r²SCAN predicts that Eu3ReO6 in P21/c has a magnetic polarization J of 1.83 T and a P(E_F) of 100 %. r2SCAN+rVV10 gives C10H12FNO3 in P2_1, no. 4 a formation energy per atom of -0.40 eV/atom. LDA gives a 2D form of BiTeCl in P6_3mc, no. 186 (N = 3 layers) a cleavage energy E_cl of 0.34 J/m². r2SCAN with HSE06 band edges gives RhIn on c-BN(110) (remark: this method failed its lab check) a Schottky barrier Φ_n of 2.72 eV and a Schottky barrier Φ_p of 3.06 eV. r²SCAN gives NiPtCu2 intermetallic in C2/m, no. 12 an elastic constant C46 of 17.7 GPa. r²SCAN predicts that Hf3MoZn2 in Cmmm has a formation energy per atom of -0.23 eV/atom. r²SCAN gives Sc2Zr2Ag intermetallic in I4/mmm, no. 139 a magnitude of the Zr quadrupole coupling constant of 0.893 MHz, a Zr NQR frequency ν_NQR (highest line) of 0.268 MHz, a zz component of the Ag electric-field-gradient tensor in its principal axis system of -3.74 ×10²¹ V/m² and a η_Q(Ag) of 0.00. PBEsol gives CsCl-type PdAl (under biaxial strain of +2.4% in the (001) plane, other dimensions fixed) a lowest optical-branch frequency at the BZ center (negative for an imaginary mode) of 207.1 1/cm. r2SCAN+U gives Mg2Ni3O6 (magnesium nickel oxide) in C2, no. 5 (temperature: 300) a four-phonon contribution to the total scattering rate of heat-carrying phonons at room temperature (BTE, r2SCAN+U) of 7.7 % and a thermal-conductivity-weighted median phonon mean free path Λ_50 at room temperature (Boltzmann transport, r2SCAN with Hubbard U) of 16.7 nm. r²SCAN gives ZrNbTiGe2 (zirconium niobium titanium germanide) in Cmmm, no. 65 a mean density of states in a window of roughly ±0.4 eV centred on E_F of 0.589 states/eV per atom and a mixing enthalpy with respect to P4/mbm Zr2TiGe2 and P4/mbm Nb2TiGe2 of 5.832 meV/atom. r2SCAN+rVV10 predicts that PtHfTeSe6 in Pm, no. 6 has a formation energy per atom of -0.65 eV/atom. PBE0 gives the complex formed by substitutional Si on the La site and substitutional Hf on the La site in A-La2O3 (remark: the host may rearrange around Hf_La–Si_La(0); Hf_La–Si_La(-2) has rearranged away from the named sites; the host may rearrange around Hf_La–Si_La(-2)) a (0/2-) level relative to the valence band maximum of 5.25 eV. r²SCAN gives the (21-30) facet of LaPO4 in P6_222, no. 180 (outermost layer O (out of LaPO6), subsurface O, a half-occupied layer of La2P2O2, O, LaPO5 (out of LaPO6) and O) a mean surface energy γ of 0.65 J/m², an E − E_VBM of occupied surface states of 0.43 eV, an E_CBM − E_SS (lowest unoccupied surface state) of 0.37 eV and a mean direction-averaged surface stress (tensile positive) of 1.2 N/m. r²SCAN gives AuCuIn in P-6m2 a formation energy per atom of -0.02 eV/atom. HSE06 + SOC predicts that holes in α-V2O5 in Pmmn has a S (600 K, doping 1e+18 cm⁻³) of 785 uV/K, a S (600 K, doping 1e+19 cm⁻³) of 587 uV/K, a S (600 K, doping 1e+20 cm⁻³) of 389 uV/K and a S (600 K, doping 1e+21 cm⁻³) of 200 uV/K. HSE06 gives substitutional Si on the Ga site in In2Ga2AlSb5 (indium gallium aluminum antimonide) in I-4m2, no. 119 (substitution level 1/6) (remark: doubtful: it includes the strain energy of another functional's geometry) a substitution energy E_sub of 1.74 eV.